DFT results

Formula, Space group, Theory, Result
rhombohedral Pd2Te3, "R-3m, #166", r²SCAN+rVV10, volume of the unit cell (hexagonal axes) 707.7 Å³; number of atoms in the cell 30
rhombohedral La2Te3, "R-3c, #167", PET-MAD-S 1.6 (machine-learned potential), "volume of the conventional unit cell (hexagonal axes, 30 atoms) 1244 Å³"
rhombohedral AgAu3Se2, "R-3m, #166", r²SCAN+rVV10, "unit cell volume (hexagonal axes, 18 atoms) 429.8 Å³"
HfTa2W2C5, R-3m, r²SCAN, unit cell volume (hexagonal axes) 328.8 Å³; number of formula units Z 3; volume per atom 10.96 Å³
orthorhombic BeZn4SeTe4, "Imm2, #44", PET-OMAD-S+D3(BJ) (machine-learned potential), volume of the conventional unit cell (Z = 2) 492.4 Å³
tetragonal Pt2CuZn, "I4/mmm, #139", r²SCAN, cell volume (8 atoms) 111.1 Å³; volume per atom 13.89 Å³
tetragonal Ba3SnO5, "I4/mcm, #140", rigid-ion Morse (force field), cell volume V 672.9 Å³; number of atoms in the cell 36; volume per atom 18.69 Å³
Cs2PdBi2, Cmcm, PBEsol, unit cell volume 791.9 Å³; number of formula units Z 4
α-PbO2, "Pbcn, #60", PBEsol, unit cell volume (12 atoms) 164.6 Å³; volume per atom 13.72 Å³
monoclinic Co2Ir, "C2/m, #12", r²SCAN, volume of the unit cell (Z = 4) 148.1 Å³
rhombohedral ReMoS2Se2, "R3m, #160", rev-vdW-DF2, volume of the unit cell (hexagonal axes) 344.8 Å³; number of formula units Z 3
tetragonal CsRbBa2Cl6, "P4/mmm, #123", PBEsol, conventional cell volume 416.1 Å³; number of formula units Z 1
hexagonal InP, "P6_3/mmc, #194", PBEsol, unit cell volume 82.64 Å³; number of atoms in the cell 4; volume per atom 20.66 Å³
monoclinic YPtAg, "P2_1/m, #11", r²SCAN, unit cell volume (Z = 2) 122.4 Å³
monoclinic CaLaZnTaO6, "Cm, #8", HISS+SOC, volume of the unit cell (20 atoms) 247.1 Å³
monoclinic Pt2Pd2Ni5, "C2/m, #12", PBEsol, conventional cell volume (18 atoms) 224.7 Å³
inverse spinel MgGa2O4, "Imma, #74", vdW-DF, conventional cell volume 307.4 Å³; number of formula units Z 4
trigonal TiW3Si2C6, "P3m1, #156", r²SCAN, cell volume 144.6 Å³; number of formula units Z 1
monoclinic Hg3GaBr, "C2, #5", r²SCAN+rVV10, unit-cell volume 532.2 Å³; number of atoms in the cell 20
monoclinic Sr3Zn2In2, "C2/m, #12", r²SCAN, unit cell volume (Z = 2) 434.8 Å³
trigonal InSiS3, "P-31m, #162", LDA, cell volume 207.7 Å³; number of formula units Z 2; volume per atom 20.77 Å³
cubic AgSeF6, "Fm-3m, #225", r²SCAN, unit cell volume 569.6 Å³; number of formula units Z 4; volume per atom 17.80 Å³
La4Mg, I4/mmm, r²SCAN, conventional cell volume 358.2 Å³; number of formula units Z 2
monoclinic LaMg11Hg, "C2/m, #12", BEEF-vdW, conventional cell volume 628.7 Å³; number of formula units Z 2